- amorphous Al2SiO5, P on Si's site, mean over sites: HSE06 (remark: this method failed its lab check; a learned potential made the glass; HSE06 spreads holes too much in silica) effective U for charge state 0 -1.73 eV
- amorphous HfAl2O5, Nb on Hf's site, mean over sites: HSE06 (remark: this method failed its lab check; a learned potential made the glass) effective U for charge state 0 1.00 eV
- amorphous Si–N (42.9 at.% Si and 57.1 at.% N), Se dopant on a Si site, mean value for the sites sampled: HSE06 (remark: this method failed its lab check in oxides; a learned potential made the glass; only 1 of 6 sites gave a value) effective U for charge state 0 2.44 eV
- amorphous O0.6667Hf0.1667Si0.1667, W dopant on a Hf site, mean value for the sites sampled: HSE06 (remark: this method failed its lab check; a learned potential made the glass) effective U for charge state +1 0.97 eV, effective U for charge state 0 1.00 eV